First-principles data

crystal & symmetry & system & method & result \\
\hline
Hf₂Ge & I4/mcm & (001) in-plane biaxial strain of -2.4% & r²SCAN & energy relative to the unstrained cell 22.41 meV/atom; mean in-plane stress, positive in tension -7.997 GPa \\
BN & F-43m & +2.4% uniaxial strain along [001] & r²SCAN & energy relative to the unstrained cell 7.755 meV/atom; uniaxial stress, positive in tension 18.19 GPa \\
gallium(III) arsenide & - & (001) in-plane biaxial strain of +1.2% & r²SCAN & energy relative to the unstrained cell 2.444 meV/atom; mean in-plane stress, positive in tension 1.435 GPa \\
CuAu-ordered GaAlAs2 & P-4m2 & +1.6% uniaxial strain along [001] & CHGNet 0.3.0 (machine-learned potential) & energy relative to the unstrained cell 0.263 meV/atom; uniaxial stress, positive in tension 0.215 GPa \\